Within HSE06 with spin–orbit coupling, mobile electrons in gurimite (Ba<sub>3</sub>V<sub>2</sub>O<sub>8</sub>) is found to have a peak τ-scaled power factor σS²/τ at 300 K of 15 ×10¹⁰ W/(m K² s), a peak τ-scaled power factor σS²/τ at 600 K of 22 ×10¹⁰ W/(m K² s) and a peak τ-scaled power factor σS²/τ at 900 K of 22 ×10¹⁰ W/(m K² s).
Within HSE06 with spin–orbit coupling, positive charge carriers (holes) in FeGa<sub>3</sub> [No. 136] is found to have a peak τ-scaled power factor σS²/τ at 300 K of 13 ×10¹⁰ W/(m K² s), a peak τ-scaled power factor σS²/τ at 600 K of 29 ×10¹⁰ W/(m K² s) and a peak τ-scaled power factor σS²/τ at 900 K of 41 ×10¹⁰ W/(m K² s).
Electrons in Mg4TeSe3 [R3m] was studied in HSE06 with spin–orbit coupling, where its peak τ-scaled power factor σS²/τ at 300 K equals 1.9 ×10¹⁰ W/(m K² s), its peak τ-scaled power factor σS²/τ at 600 K equals 5.1 ×10¹⁰ W/(m K² s) and its peak τ-scaled power factor σS²/τ at 900 K equals 10 ×10¹⁰ W/(m K² s).
Mobile electrons in PbFCl-type BaHCl was studied in r2SCAN with spin–orbit coupling, where its peak τ-scaled power factor σS²/τ at 300 K equals 3.2 ×10¹⁰ W/(m K² s), its peak τ-scaled power factor σS²/τ at 600 K equals 9.0 ×10¹⁰ W/(m K² s) and its peak τ-scaled power factor σS²/τ at 900 K equals 16 ×10¹⁰ W/(m K² s).
Mobile electrons in SrSbF<sub>5</sub> [No. 57] was studied in HSE06 with spin–orbit coupling, where its peak τ-scaled power factor σS²/τ at 300 K equals 9.1 ×10¹⁰ W/(m K² s), its peak τ-scaled power factor σS²/τ at 600 K equals 24 ×10¹⁰ W/(m K² s) and its peak τ-scaled power factor σS²/τ at 900 K equals 34 ×10¹⁰ W/(m K² s).
Holes in IrGeP [Pmn21] was studied in HSE06 with spin–orbit coupling, where its largest ratio of power factor to scattering time at 300 K with a thermopower of at least 100 μV/K in magnitude equals 9.4 ×10¹⁰ W/(m K² s).
Within HSE06 with spin–orbit coupling, positive charge carriers (holes) in Bi<sub>2</sub>ZnPdO<sub>6</sub> [No. 146] is found to have a peak τ-scaled power factor σS²/τ at 300 K of 14 ×10¹⁰ W/(m K² s), a peak τ-scaled power factor σS²/τ at 600 K of 29 ×10¹⁰ W/(m K² s) and a peak τ-scaled power factor σS²/τ at 900 K of 37 ×10¹⁰ W/(m K² s).
Holes in Zn2TeSe [R3m] was studied in r2SCAN with spin–orbit coupling (remark: The undoped crystal's own electrons and holes change the coefficient by 10 μV/K or more up to 10¹⁸ per cm³ at 900 K, and the second set's often at heavier doping and lower temperature too. Those values hang on the gap, and on giving electrons and holes the same relaxation time. r2SCAN usually makes a gap too narrow. HSE06 gives these bands a gap of 1.26 eV), where its peak τ-scaled power factor σS²/τ at 300 K equals 3.3 ×10¹⁰ W/(m K² s), its peak τ-scaled power factor σS²/τ at 600 K equals 11 ×10¹⁰ W/(m K² s) and its peak τ-scaled power factor σS²/τ at 900 K equals 20 ×10¹⁰ W/(m K² s).
Within r2SCAN with spin–orbit coupling, positive charge carriers (holes) in aluminate sodalite Sr<sub>4</sub>Al<sub>6</sub>O<sub>12</sub>S (remark: The holes are so heavy that they may hop rather than move in bands, which the calculation assumes) is found to have a peak τ-scaled power factor σS²/τ at 300 K of 0.75 ×10¹⁰ W/(m K² s), a peak τ-scaled power factor σS²/τ at 600 K of 0.44 ×10¹⁰ W/(m K² s) and a peak τ-scaled power factor σS²/τ at 900 K of 0.31 ×10¹⁰ W/(m K² s).
Electrons in PtSeS [P3m1] was studied in HSE06 with spin–orbit coupling, where its peak τ-scaled power factor σS²/τ at 300 K equals 44 ×10¹⁰ W/(m K² s), its peak τ-scaled power factor σS²/τ at 600 K equals 120 ×10¹⁰ W/(m K² s) and its peak τ-scaled power factor σS²/τ at 900 K equals 180 ×10¹⁰ W/(m K² s).
Within HSE06 with spin–orbit coupling, holes in delafossite AgInO2 [R-3m] is found to have a peak τ-scaled power factor σS²/τ at 300 K of 46 ×10¹⁰ W/(m K² s), a peak τ-scaled power factor σS²/τ at 600 K of 80 ×10¹⁰ W/(m K² s) and a peak τ-scaled power factor σS²/τ at 900 K of 100 ×10¹⁰ W/(m K² s).
Positive charge carriers (holes) in RbLu(SO<sub>4</sub>)<sub>2</sub> [No. 13] was studied in HSE06 with spin–orbit coupling (remark: The holes are so heavy that they may hop rather than move in bands, which the calculation assumes), where its peak τ-scaled power factor σS²/τ at 300 K equals 6.2 ×10¹⁰ W/(m K² s) and its peak τ-scaled power factor σS²/τ at 900 K equals 6.8 ×10¹⁰ W/(m K² s).
Within r2SCAN with spin–orbit coupling, mobile electrons in CaGa<sub>2</sub>As<sub>2</sub> [No. 194] (remark: The undoped crystal's own electrons and holes change the coefficient by 10 μV/K or more up to 10¹⁹ per cm³ at 600 K and up to 10¹⁹ at 900 K, and the second set's often at heavier doping and lower temperature too. Those values hang on the gap, and on giving electrons and holes the same relaxation time. r2SCAN usually makes a gap too narrow. HSE06 gives these bands a gap of 0.47 eV) is found to have a peak τ-scaled power factor σS²/τ at 300 K of 19 ×10¹⁰ W/(m K² s), a peak τ-scaled power factor σS²/τ at 600 K of 53 ×10¹⁰ W/(m K² s) and a peak τ-scaled power factor σS²/τ at 900 K of 93 ×10¹⁰ W/(m K² s).
Mobile electrons in Mg<sub>6</sub>PdO<sub>8</sub> [No. 225] was studied in HSE06 with spin–orbit coupling, where its peak τ-scaled power factor σS²/τ at 300 K equals 11 ×10¹⁰ W/(m K² s), its peak τ-scaled power factor σS²/τ at 600 K equals 27 ×10¹⁰ W/(m K² s) and its peak τ-scaled power factor σS²/τ at 900 K equals 41 ×10¹⁰ W/(m K² s).
Within HSE06 with spin–orbit coupling, positive charge carriers (holes) in Mg<sub>4</sub>Se<sub>3</sub>S [No. 160] is found to have a peak τ-scaled power factor σS²/τ at 300 K of 6.4 ×10¹⁰ W/(m K² s), a peak τ-scaled power factor σS²/τ at 600 K of 19 ×10¹⁰ W/(m K² s) and a peak τ-scaled power factor σS²/τ at 900 K of 36 ×10¹⁰ W/(m K² s).
Mobile electrons in AgCd<sub>2</sub>AlS<sub>4</sub> [No. 121] was studied in r2SCAN with spin–orbit coupling, where its peak τ-scaled power factor σS²/τ at 300 K equals 1.8 ×10¹⁰ W/(m K² s), its peak τ-scaled power factor σS²/τ at 600 K equals 5.0 ×10¹⁰ W/(m K² s) and its peak τ-scaled power factor σS²/τ at 900 K equals 9.0 ×10¹⁰ W/(m K² s).
Mobile electrons in Sm<sub>4</sub>O<sub>4</sub>Se<sub>3</sub> [No. 38] was studied in HSE06, where its largest ratio of power factor to scattering time at 300 K with a thermopower of at least 100 μV/K in magnitude equals 15 ×10¹⁰ W/(m K² s).
Within r2SCAN with spin–orbit coupling, mobile electrons in LaAu<sub>3</sub>Sc<sub>4</sub>O<sub>12</sub> [No. 204] is found to have a peak τ-scaled power factor σS²/τ at 300 K of 15 ×10¹⁰ W/(m K² s), a peak τ-scaled power factor σS²/τ at 600 K of 36 ×10¹⁰ W/(m K² s) and a peak τ-scaled power factor σS²/τ at 900 K of 45 ×10¹⁰ W/(m K² s).
Mobile electrons in Ag<sub>2</sub>CdSnS<sub>4</sub> [No. 7] was studied in HSE06 with spin–orbit coupling, where its peak τ-scaled power factor σS²/τ at 300 K equals 1.7 ×10¹⁰ W/(m K² s), its peak τ-scaled power factor σS²/τ at 600 K equals 4.5 ×10¹⁰ W/(m K² s) and its peak τ-scaled power factor σS²/τ at 900 K equals 8.0 ×10¹⁰ W/(m K² s).
Positive charge carriers (holes) in RbAuF<sub>6</sub> [No. 148] was studied in r2SCAN with spin–orbit coupling (remark: The holes are so heavy that they may hop rather than move in bands, which the calculation assumes), where its peak τ-scaled power factor σS²/τ at 300 K equals 4.7 ×10¹⁰ W/(m K² s), its peak τ-scaled power factor σS²/τ at 600 K equals 3.2 ×10¹⁰ W/(m K² s) and its peak τ-scaled power factor σS²/τ at 900 K equals 2.5 ×10¹⁰ W/(m K² s).
Within HSE06 with spin–orbit coupling, mobile electrons in cubic double perovskite Sr<sub>2</sub>ZnWO<sub>6</sub> is found to have a peak τ-scaled power factor σS²/τ at 300 K of 29 ×10¹⁰ W/(m K² s), a peak τ-scaled power factor σS²/τ at 600 K of 46 ×10¹⁰ W/(m K² s) and a peak τ-scaled power factor σS²/τ at 900 K of 48 ×10¹⁰ W/(m K² s).
Within HSE06 with spin–orbit coupling, holes in Sn3GeTe4 [R3m] is found to have a peak τ-scaled power factor σS²/τ at 300 K of 21 ×10¹⁰ W/(m K² s), a peak τ-scaled power factor σS²/τ at 600 K of 56 ×10¹⁰ W/(m K² s) and a peak τ-scaled power factor σS²/τ at 900 K of 90 ×10¹⁰ W/(m K² s).
Mobile electrons in X1 phase Y<sub>2</sub>SiO<sub>5</sub> was studied in HSE06 with spin–orbit coupling, where its peak τ-scaled power factor σS²/τ at 300 K equals 3.0 ×10¹⁰ W/(m K² s), its peak τ-scaled power factor σS²/τ at 600 K equals 8.5 ×10¹⁰ W/(m K² s) and its peak τ-scaled power factor σS²/τ at 900 K equals 14 ×10¹⁰ W/(m K² s).
Holes in InSbTe2 [R3m] was studied in r2SCAN with spin–orbit coupling (remark: The undoped crystal's own electrons and holes change the coefficient by 10 μV/K or more up to 10²⁰ per cm³ at 300 K, up to 10²⁰ at 600 K and up to 10²⁰ at 900 K, and the second set's often at heavier doping and lower temperature too. Those values hang on the overlap, and on giving electrons and holes the same relaxation time. r2SCAN can close a real gap. HSE06 gives these bands no gap), where its peak τ-scaled power factor σS²/τ at 300 K equals 11 ×10¹⁰ W/(m K² s), its peak τ-scaled power factor σS²/τ at 600 K equals 33 ×10¹⁰ W/(m K² s) and its peak τ-scaled power factor σS²/τ at 900 K equals 65 ×10¹⁰ W/(m K² s).